Crystal & Space group & System & Theory & Result \\
\hline
CsLiBaP$_2$O$_7$ & P2$_1$/c, No. 14 & - & r2SCAN & nearest-neighbour bond length d(P–O) 1.51 Å; nearest-neighbour bond length d(Li–O) 1.89 Å; nearest-neighbour bond length d(Ba–O) 2.62 Å; nearest-neighbour bond length d(Cs–O) 3.03 Å \\
La2ZnTiO6 & P21/c & at 300 K & r2SCAN & phonon frequency below which 50% of the heat is carried for a grain size of 100 nm 66 cm-1; phonon frequency below which 90% of the heat is carried for a grain size of 100 nm 224 cm-1 \\
Sc$_2$Ni$_4$ZnGe$_3$ & P$\bar{4}$m2, No. 115 & - & r2SCAN & nearest-neighbour bond length d(Ni–Ge) 2.23 Å; nearest-neighbour bond length d(Ni–Zn) 2.36 Å; nearest-neighbour bond length d(Sc–Ni) 2.92 Å \\
BaPtSi & P213 & (100) surface, ending in Pt over Ba & r2SCAN & mean in-plane tensile surface stress 0.1 N/m \\
Zn(0001) on Ta2C(01−11) (anti-CdI2 structure) & - & - & r2SCAN+rVV10 & ideal work of separation 2.37 J m⁻²; effective work of adhesion min(W$_{sep}$, 2γ_metal) 1.15 J m⁻²; contact angle θ 0 deg; metal–substrate distance 2.09 Å \\
(10$\bar{1}$0) 4H-BaMnO$_3$ surface & - & differently terminated & r2SCAN+U & E$_{surf}$ 1.13 J m⁻² \\
(001) Ruddlesden-Popper Sr$_2$TiO$_4$ surface & I4/mmm, No. 139 & - & r2SCAN+rVV10 & valence band maximum below the vacuum level 4.24 eV \\
VSi$_4$C$_5$ & R3m, No. 160 & - & r2SCAN & crystallographic density D$_x$ 3.489 g/cm^3; average nearest-neighbor distance 1.890 Å; a-axis lattice constant 3.094 Å; unit-cell parameter c 38.47 Å; average of the 4 shortest interatomic distances from the V site 1.964 Å \\